## BaFeF4 (Cmc2_1)
r2SCAN+rVV10, for one domain at 0 K results
absolute value of the piezoelectric charge constant d33 along the c axis: 1.1 pC/N